Simulation summary

- CaPd$_4$Al$_3$ (#166): r²SCAN permittivity at 633 nm (ε1) -8.2, permittivity at 633 nm (ε2) 11
- ScZr$_2$ (#15): r²SCAN permittivity at 633 nm (ε1) -1.9, permittivity at 633 nm (ε2) 27